| crystal | symmetry | functional | result |
|---|---|---|---|
| C5H8N4O4 | Cc, No. 9 | r2SCAN+rVV10 | C 2p electron count per atom (filled states) 2.1; centroid of the occupied C 2p PDOS (E_VBM = 0) -6.07 eV; H 1s electron count per atom (filled states) 0.5; centroid of the occupied H 1s PDOS (E_VBM = 0) -6.88 eV; O 2p electron count per atom (filled states) 4.7; centroid of the occupied O 2p PDOS (E_VBM = 0) -3.06 eV |
| Cs2HgPdCl6 | I4/mmm, No. 139 | r2SCAN+rVV10 | Cs 5p electron count per atom (filled states) 6.0; centroid of the occupied Cs 5p PDOS (E_VBM = 0) -7.19 eV; Hg 5d electron count per atom (filled states) 9.9; centroid of the occupied Hg 5d PDOS (E_VBM = 0) -6.59 eV; Pd 4d electron count per atom (filled states) 8.7; centroid of the occupied Pd 4d PDOS (E_VBM = 0) -1.90 eV |
| Ti4ZnC2 | Cmcm | r²SCAN | Ti 3d electron count per atom (filled states) 2.9; occupied Ti 3d band center relative to the Fermi level -1.97 eV; Zn 3d electron count per atom (filled states) 9.9; occupied Zn 3d band center relative to the Fermi level -7.25 eV; C 2p electron count per atom (filled states) 3.4; occupied C 2p band center relative to the Fermi level -3.17 eV |
| Ga (gallium) | Cmce, No. 64 | r²SCAN | Ga 4s electron count per atom (filled states) 1.0; occupied Ga 4s band center relative to the Fermi level -6.32 eV; Ga 4p electron count per atom (filled states) 1.9; occupied Ga 4p band center relative to the Fermi level -3.86 eV |
| Sr2Ga | I4/mmm, No. 139 | r2SCAN+rVV10 | Ga 4s electron count per atom (filled states) 1.7; Ga 4p electron count per atom (filled states) 3.0; occupied Ga 4p band center relative to the Fermi level -1.14 eV |
| EuAcPd4 | F-43m, No. 216 | r²SCAN | Ac 5f electron count per atom (filled states) 0.4; occupied Ac 5f band center relative to the Fermi level -2.57 eV; Pd 4d electron count per atom (filled states) 9.3; occupied Pd 4d band center relative to the Fermi level -2.89 eV |
| BaSr7MnFe7O24 | R3m, No. 160 | r2SCAN+U | O 2p electron count per atom (filled states) 5.1; occupied O 2p band center relative to the Fermi level -2.45 eV |
| C11H15NO5 | P-1 | r2SCAN+rVV10 | C 2p electron count per atom (filled states) 2.6; centroid of the occupied C 2p PDOS (E_VBM = 0) -5.96 eV; H 1s electron count per atom (filled states) 0.6; centroid of the occupied H 1s PDOS (E_VBM = 0) -5.86 eV; O 2p electron count per atom (filled states) 4.3; centroid of the occupied O 2p PDOS (E_VBM = 0) -5.04 eV |
| CuRhCl4 | P-1, No. 2 | r2SCAN+rVV10 | Cu 3d electron count per atom (filled states) 9.7; centroid of the occupied Cu 3d PDOS (E_VBM = 0) -0.99 eV; Rh 4d electron count per atom (filled states) 7.7; centroid of the occupied Rh 4d PDOS (E_VBM = 0) -2.81 eV; Cl 3p electron count per atom (filled states) 5.4; centroid of the occupied Cl 3p PDOS (E_VBM = 0) -4.03 eV |
| Na2CdSiS4 | I-4, No. 82 | r²SCAN | Cd 4d electron count per atom (filled states) 10; centroid of the occupied Cd 4d PDOS (E_VBM = 0) -7.42 eV; Si 3p electron count per atom (filled states) 2.2; S 3p electron count per atom (filled states) 5.0; centroid of the occupied S 3p PDOS (E_VBM = 0) -1.72 eV |
| SrZr6O2F22 | P63mc | r²SCAN | Zr 4d electron count per atom (filled states) 1.5; centroid of the occupied Zr 4d PDOS (E_VBM = 0) -3.89 eV; O 2p electron count per atom (filled states) 4.9; centroid of the occupied O 2p PDOS (E_VBM = 0) -1.33 eV; F 2p electron count per atom (filled states) 5.6; centroid of the occupied F 2p PDOS (E_VBM = 0) -2.80 eV |
| Hf2TiFe3 | P4/mmm | r²SCAN | Hf 5d electron count per atom (filled states) 3.2; occupied Hf 5d band center relative to the Fermi level -2.56 eV; Ti 3d electron count per atom (filled states) 2.9; occupied Ti 3d band center relative to the Fermi level -2.07 eV; Fe 3d electron count per atom (filled states) 7.0; occupied Fe 3d band center relative to the Fermi level -1.75 eV |
| SrCa2SnN | P4/mmm | r2SCAN+rVV10 | Sn 5s electron count per atom (filled states) 1.7; occupied Sn 5s band center relative to the Fermi level -6.38 eV; Sn 5p electron count per atom (filled states) 4.0; occupied Sn 5p band center relative to the Fermi level -0.80 eV; N 2p electron count per atom (filled states) 4.9; occupied N 2p band center relative to the Fermi level -1.17 eV |
| stibiocolumbite (NbSbO4) | - | r²SCAN | Nb 4d electron count per atom (filled states) 2.5; centroid of the occupied Nb 4d PDOS (E_VBM = 0) -4.02 eV; Sb 5s electron count per atom (filled states) 1.6; centroid of the occupied Sb 5s PDOS (E_VBM = 0) -5.85 eV; Sb 5p electron count per atom (filled states) 1.4; centroid of the occupied Sb 5p PDOS (E_VBM = 0) -3.66 eV |
| SrZn2Al4 | Cmmm, No. 65 | r²SCAN | Zn 3d electron count per atom (filled states) 9.9; occupied Zn 3d band center relative to the Fermi level -7.74 eV; Al 3p electron count per atom (filled states) 2.4; occupied Al 3p band center relative to the Fermi level -3.76 eV |
| EuZn2Si2O7 | Cmcm, No. 63 | r²SCAN | Eu 5d electron count per atom (filled states) 0.7; occupied Eu 5d band center relative to the Fermi level -6.97 eV; Eu 4f electron count per atom (filled states) 7.0; Zn 3d electron count per atom (filled states) 9.9; occupied Zn 3d band center relative to the Fermi level -8.05 eV |
| BaSrHfZrO6 | P21, No. 4 | r²SCAN | Ba 5p electron count per atom (filled states) 5.9; centroid of the occupied Ba 5p PDOS (E_VBM = 0) -10.35 eV; Hf 5d electron count per atom (filled states) 1.8; centroid of the occupied Hf 5d PDOS (E_VBM = 0) -2.68 eV; Zr 4d electron count per atom (filled states) 1.8; centroid of the occupied Zr 4d PDOS (E_VBM = 0) -2.70 eV |
| BaGaON | Pca21, No. 29 | r²SCAN | O 2p electron count per atom (filled states) 5.2; centroid of the occupied O 2p PDOS (E_VBM = 0) -2.88 eV; N 2p electron count per atom (filled states) 4.4; centroid of the occupied N 2p PDOS (E_VBM = 0) -2.33 eV |
| Ag3BeF5 | I4/mcm | r²SCAN | Ag 4d electron count per atom (filled states) 9.9; centroid of the occupied Ag 4d PDOS (E_VBM = 0) -1.04 eV; F 2p electron count per atom (filled states) 5.7; centroid of the occupied F 2p PDOS (E_VBM = 0) -4.19 eV |
| Ba5Ag2AuO | Cmc21, No. 36 | r²SCAN | Ba 5p electron count per atom (filled states) 5.9; occupied Ba 5p band center relative to the Fermi level -14.34 eV; Ag 4d electron count per atom (filled states) 9.9; occupied Ag 4d band center relative to the Fermi level -4.87 eV; Au 5d electron count per atom (filled states) 9.8; occupied Au 5d band center relative to the Fermi level -4.88 eV |
| W6MoCr | P4/mmm, No. 123 | r²SCAN | W 5d electron count per atom (filled states) 4.9; occupied W 5d band center relative to the Fermi level -3.16 eV; Mo 4d electron count per atom (filled states) 5.2; occupied Mo 4d band center relative to the Fermi level -3.16 eV; Cr 3d electron count per atom (filled states) 5.1; occupied Cr 3d band center relative to the Fermi level -2.22 eV |
| Ca6Bi3As | P21/c, No. 14 | r2SCAN+rVV10 | As 4p electron count per atom (filled states) 5.0; centroid of the occupied As 4p PDOS (E_VBM = 0) -1.72 eV |
| Sc8CTe4S3 | R-3m, No. 166 | r²SCAN | Te 5p electron count per atom (filled states) 4.7; occupied Te 5p band center relative to the Fermi level -3.81 eV; S 3p electron count per atom (filled states) 4.8; occupied S 3p band center relative to the Fermi level -5.56 eV |
| Y3Ag2Ga | P4/mmm, No. 123 | r²SCAN | Ga 4p electron count per atom (filled states) 2.4; occupied Ga 4p band center relative to the Fermi level -1.98 eV |